First-principles data

Cs2AsPS6 in Imm2, No. 44 | PET-MAD-S 1.6 (machine-learned potential) | v_t (polycrystal): 1.277 km/s | Debye temperature from elastic constants: 134.0 K
InAl5P2As4 in Cm, No. 8, at the lattice parameters of InAl5P2Sb4 | GW (G₀W₀@PBEsol) | calculated E_gap: 1.2 eV
LaCoGa6 in P4/mmm, double counting: fixed, bands: r2scan, kelvin: 600 | r²SCAN+DMFT at 600 K with a fixed double counting | proportion of states on the magnetic ions at the poorer edge of the DMFT band gap, defined as 0 if the gap is absent or set by a broad band: 0.00 %
Al (aluminium) in R-3m, No. 166 | r²SCAN | bulk modulus K: 90 GPa [experiment: Al (Fm-3m): bulk modulus = 75.2 GPa (isothermal)]
barium cerium cadmium sulfide (Ba2CeCdS5) in Cmc21, No. 36 | r²SCAN+rVV10 | energy above the ground-state hull: 6 meV atom⁻¹ | atomization energy per atom: 4.82 eV per atom | mass per unit volume: 4.75 g/cm^3
LuMn2Ge2 in I4/mmm | r²SCAN + spin-orbit coupling | magnetocrystalline anisotropy constant: 0.57 MJ/m³ | MAE: 0.15 meV per magnetic atom
In3BP3Sb in Amm2, No. 38 | r²SCAN | calculated E_g^dir: 0.562 eV
hafnium aluminum carbide (HfAl4C4) in P63mc, No. 186, temperature: 300 | r²SCAN | r2SCAN-BTE phonon thermal conductivity at 300 K, maximised over all directions: 23.30 W/(m·K) | Tr(κ_L)/3 of the isotopically pure material at 300 K (BTE, r2SCAN functional): 18.24 W/(m·K) | four-phonon contribution to the total scattering rate of heat-carrying phonons at 300 K (BTE, r2SCAN): 3.4 % | phonon mean free path at which the normalized cumulative κ_L reaches 0.5 (BTE with r2SCAN, T = 300 K): 29.6 nm | κ_lat along the a axis at 300 K from the phonon Boltzmann equation in r2SCAN: 23.30 W/(m·K) | lattice thermal cond. κ_latt ∥ b (T = 300 K, r2SCAN, Boltzmann eq.): 23.30 W/(m·K)